Simulation summary

Cu2O [Pn-3m]
functional: an optimally tuned hybrid (PBE-based)
tuned share of exact exchange at short range: 26.4 %
spread of the Wannier function that it's tuned on: 0.81 Å²

ordered Cd0.5Zn0.5Te [I-42d, #122]
functional: an optimally tuned hybrid (PBE-based)
tuned share of exact exchange at short range: 34.4 %
spread of the Wannier function that it's tuned on: 3.58 Å²

Ca3GeN3 [R-3, #148]
functional: an optimally tuned hybrid (PBE-based)
tuned share of exact exchange at short range: 16.4 %
spread of the Wannier function that it's tuned on: 1.99 Å²

Zn4TeS3 [R3m]
functional: an optimally tuned hybrid (PBE-based)
tuned share of exact exchange at short range: 34.3 %
spread of the Wannier function that it's tuned on: 3.59 Å²